{"compound": "monoclinic perovskite MnBiO3", "space_group": "C2/c", "method": "r2SCAN", "distance to the convex hull [meV atom⁻¹]": 34, "cohesive energy per atom [eV atom⁻¹]": 4.48, "density of states at the Fermi level [per eV per atom]": 0.03, "bare electronic specific heat coefficient γ [mJ/(mol K²)]": 0.40, "volumetric mass density [g cm⁻³]": 8.50, "E_form (SOC) [eV atom⁻¹]": -1.584, "measured": "MnBiO3 (perovskite): density 8.43 g/cm³ (from unit-cell volume)"}
{"compound": "Sr3AlSn2", "space_group": "Pnma", "method": "r2SCAN", "distance to the convex hull [meV atom⁻¹]": 51, "cohesive energy per atom [eV atom⁻¹]": 3.21, "density of states at the Fermi level [per eV per atom]": 0.19, "bare electronic specific heat coefficient γ [mJ/(mol K²)]": 2.70, "volumetric mass density [g cm⁻³]": 4.23, "E_form (SOC) [eV atom⁻¹]": -0.632}
{"compound": "ZnRuCo2C", "space_group": "P4/mmm", "method": "r2SCAN", "distance to the convex hull [meV atom⁻¹]": 148, "cohesive energy per atom [eV atom⁻¹]": 4.87, "density of states at the Fermi level [per eV per atom]": 0.54, "bare electronic specific heat coefficient γ [mJ/(mol K²)]": 6.40, "volumetric mass density [g cm⁻³]": 8.75}
{"compound": "IrNiCa2N2", "space_group": "P42/mnm", "method": "r2SCAN", "distance to the convex hull [meV atom⁻¹]": 0.0, "cohesive energy per atom [eV atom⁻¹]": 5.03, "density of states at the Fermi level [per eV per atom]": 0.38, "bare electronic specific heat coefficient γ [mJ/(mol K²)]": 5.40, "volumetric mass density [g cm⁻³]": 6.37, "E_form (SOC) [eV atom⁻¹]": -0.775}
{"compound": "Fe3Ti", "space_group": "Fm-3m", "method": "r2SCAN", "distance to the convex hull [meV atom⁻¹]": 47, "cohesive energy per atom [eV atom⁻¹]": 4.79, "density of states at the Fermi level [per eV per atom]": 0.66, "bare electronic specific heat coefficient γ [mJ/(mol K²)]": 6.16, "volumetric mass density [g cm⁻³]": 7.19}
{"compound": "Cu3Au3Zn8", "space_group": "P-1", "method": "r2SCAN", "distance to the convex hull [meV atom⁻¹]": 107, "cohesive energy per atom [eV atom⁻¹]": 2.47, "density of states at the Fermi level [per eV per atom]": 0.26, "bare electronic specific heat coefficient γ [mJ/(mol K²)]": 8.7, "volumetric mass density [g cm⁻³]": 10.34, "E_form (SOC) [eV atom⁻¹]": -0.071}
{"compound": "Al5Sr2Ba", "space_group": "P63/mmc", "method": "r2SCAN", "distance to the convex hull [meV atom⁻¹]": 0.0, "cohesive energy per atom [eV atom⁻¹]": 3.26, "density of states at the Fermi level [per eV per atom]": 0.39, "bare electronic specific heat coefficient γ [mJ/(mol K²)]": 7.28, "volumetric mass density [g cm⁻³]": 3.41}
{"compound": "SnTe2", "space_group": "R-3m", "method": "r2SCAN+rVV10", "distance to the convex hull [meV atom⁻¹]": 49, "cohesive energy per atom [eV atom⁻¹]": 2.97, "density of states at the Fermi level [per eV per atom]": 0.31, "bare electronic specific heat coefficient γ [mJ/(mol K²)]": 2.22, "volumetric mass density [g cm⁻³]": 6.55, "E_form (SOC) [eV atom⁻¹]": -0.150}
{"compound": "Pb2Zr6O", "space_group": "P4/mnc", "method": "r2SCAN", "distance to the convex hull [meV atom⁻¹]": 124, "cohesive energy per atom [eV atom⁻¹]": 5.51, "density of states at the Fermi level [per eV per atom]": 0.56, "bare electronic specific heat coefficient γ [mJ/(mol K²)]": 11.88, "volumetric mass density [g cm⁻³]": 8.79, "E_form (SOC) [eV atom⁻¹]": -0.774}
{"compound": "Y4PdS2", "space_group": "Cmcm", "method": "r2SCAN", "distance to the convex hull [meV atom⁻¹]": 8, "cohesive energy per atom [eV atom⁻¹]": 5.36, "density of states at the Fermi level [per eV per atom]": 0.50, "bare electronic specific heat coefficient γ [mJ/(mol K²)]": 8.26, "volumetric mass density [g cm⁻³]": 5.22}
{"compound": "AlAuNbTi", "space_group": "Pmmm", "method": "r2SCAN", "distance to the convex hull [meV atom⁻¹]": 48, "cohesive energy per atom [eV atom⁻¹]": 4.95, "density of states at the Fermi level [per eV per atom]": 0.68, "bare electronic specific heat coefficient γ [mJ/(mol K²)]": 6.44, "volumetric mass density [g cm⁻³]": 9.15, "E_form (SOC) [eV atom⁻¹]": -0.442}
{"compound": "Cu5IrZr6", "space_group": "Cmmm", "method": "r2SCAN", "distance to the convex hull [meV atom⁻¹]": 54, "cohesive energy per atom [eV atom⁻¹]": 5.33, "density of states at the Fermi level [per eV per atom]": 0.85, "bare electronic specific heat coefficient γ [mJ/(mol K²)]": 24.0, "volumetric mass density [g cm⁻³]": 8.42, "E_form (SOC) [eV atom⁻¹]": -0.270}
{"compound": "Ag3SrF12", "space_group": "R-3c", "method": "r2SCAN", "distance to the convex hull [meV atom⁻¹]": 58, "cohesive energy per atom [eV atom⁻¹]": 2.95, "density of states at the Fermi level [per eV per atom]": 0.57, "bare electronic specific heat coefficient γ [mJ/(mol K²)]": 21.4, "volumetric mass density [g cm⁻³]": 4.87}
{"compound": "GaPtPd3", "space_group": "Pnma", "method": "r2SCAN", "distance to the convex hull [meV atom⁻¹]": 31, "cohesive energy per atom [eV atom⁻¹]": 4.54, "density of states at the Fermi level [per eV per atom]": 0.77, "bare electronic specific heat coefficient γ [mJ/(mol K²)]": 9.05, "volumetric mass density [g cm⁻³]": 13.06, "E_form (SOC) [eV atom⁻¹]": -0.372}
{"compound": "Y2ScPt2In3", "space_group": "Amm2", "method": "r2SCAN", "distance to the convex hull [meV atom⁻¹]": 34, "cohesive energy per atom [eV atom⁻¹]": 4.82, "density of states at the Fermi level [per eV per atom]": 0.54, "bare electronic specific heat coefficient γ [mJ/(mol K²)]": 10.16, "volumetric mass density [g cm⁻³]": 8.91, "E_form (SOC) [eV atom⁻¹]": -0.959}
{"compound": "In3Pt2NiSc3", "space_group": "P-62m", "method": "r2SCAN", "distance to the convex hull [meV atom⁻¹]": 0.0, "cohesive energy per atom [eV atom⁻¹]": 4.83, "density of states at the Fermi level [per eV per atom]": 0.74, "bare electronic specific heat coefficient γ [mJ/(mol K²)]": 15.57, "volumetric mass density [g cm⁻³]": 9.19, "E_form (SOC) [eV atom⁻¹]": -0.901}
{"compound": "Sr2CuOsO6", "space_group": "I4/m", "method": "r2SCAN+U", "distance to the convex hull [meV atom⁻¹]": 12, "density of states at the Fermi level [per eV per atom]": 0.42, "bare electronic specific heat coefficient γ [mJ/(mol K²)]": 9.9, "volumetric mass density [g cm⁻³]": 7.09, "E_form (SOC) [eV atom⁻¹]": -2.053}
{"compound": "Nb2AcK2O7", "space_group": "I4/mmm", "method": "r2SCAN", "distance to the convex hull [meV atom⁻¹]": 0.0, "cohesive energy per atom [eV atom⁻¹]": 6.12, "density of states at the Fermi level [per eV per atom]": 0.09, "bare electronic specific heat coefficient γ [mJ/(mol K²)]": 2.6, "volumetric mass density [g cm⁻³]": 5.65, "E_form (SOC) [eV atom⁻¹]": -2.950}
{"compound": "Ta3Te2Se4", "space_group": "P-6m2", "method": "r2SCAN+rVV10", "distance to the convex hull [meV atom⁻¹]": 45, "cohesive energy per atom [eV atom⁻¹]": 5.26, "density of states at the Fermi level [per eV per atom]": 0.47, "bare electronic specific heat coefficient γ [mJ/(mol K²)]": 10.08, "volumetric mass density [g cm⁻³]": 8.33, "E_form (SOC) [eV atom⁻¹]": -0.727}
{"compound": "Pd2ZnAl2", "space_group": "P-3m1", "method": "r2SCAN", "distance to the convex hull [meV atom⁻¹]": 78, "cohesive energy per atom [eV atom⁻¹]": 4.04, "density of states at the Fermi level [per eV per atom]": 0.32, "bare electronic specific heat coefficient γ [mJ/(mol K²)]": 3.75, "volumetric mass density [g cm⁻³]": 6.95}
{"compound": "Ta3S4", "space_group": "C2/m", "method": "r2SCAN", "distance to the convex hull [meV atom⁻¹]": 85, "cohesive energy per atom [eV atom⁻¹]": 6.18, "density of states at the Fermi level [per eV per atom]": 0.41, "bare electronic specific heat coefficient γ [mJ/(mol K²)]": 6.72, "volumetric mass density [g cm⁻³]": 9.13, "E_form (SOC) [eV atom⁻¹]": -1.078}
{"compound": "TlSr2CaCu2O7", "space_group": "P4/mmm", "method": "r2SCAN", "distance to the convex hull [meV atom⁻¹]": 8, "cohesive energy per atom [eV atom⁻¹]": 4.61, "density of states at the Fermi level [per eV per atom]": 0.15, "bare electronic specific heat coefficient γ [mJ/(mol K²)]": 4.5, "volumetric mass density [g cm⁻³]": 6.46, "E_form (SOC) [eV atom⁻¹]": -1.874}
{"compound": "Zn7CuNi4", "space_group": "P-1", "method": "r2SCAN", "distance to the convex hull [meV atom⁻¹]": 66, "cohesive energy per atom [eV atom⁻¹]": 2.88, "density of states at the Fermi level [per eV per atom]": 0.41, "bare electronic specific heat coefficient γ [mJ/(mol K²)]": 11.5, "volumetric mass density [g cm⁻³]": 8.64}
{"compound": "Ta3Am2FrO10", "space_group": "P4/mmm", "method": "r2SCAN", "distance to the convex hull [meV atom⁻¹]": 0.0, "density of states at the Fermi level [per eV per atom]": 0.23, "bare electronic specific heat coefficient γ [mJ/(mol K²)]": 8.5, "volumetric mass density [g cm⁻³]": 9.67, "E_form (SOC) [eV atom⁻¹]": -3.058}